Task: estimate the DFT (r2SCAN) result for Al on Si's site next to Al on Si's site in ZrSiO4 (I41/amd).
Answer: (0/2-) defect level above the top of the valence band 0.26 eV

Task: estimate the r²SCAN with HSE06 band edges result for bismuth on the copper site (BiCu) in bismuth copper oxyselenide (P4/nmm, No. 129) (growth conditions giving the lowest defect formation energy) (remark: further charges may be stable).
Answer: defect formation enthalpy with the Fermi energy at midgap 2.20 eV